Calculated properties

Within r²SCAN, tetragonal Ca4As2S [#122] (remark: signs depend on the cell's orientation) is found to have a linear electrooptic coefficient r63 (electronic only) of -0.31 pm/V and a linear electrooptic coefficient r41 (electronic only) of -0.30 pm/V.
monoclinic ZnVP2O7 [#14] was studied in HSE, where its calculated VBM–CBM gap equals 3.4 eV.